Computed values

rhombohedral In3GaAl3Sb7 (R3m, rhombohedral) | r²SCAN | cell volume per atom: 31.8 Å³/atom
monoclinic LaMo2O7F (P2/c, monoclinic) | r²SCAN | Fröhlich α (electrons): 7.64 | ⟨ħω_LO⟩: 49 meV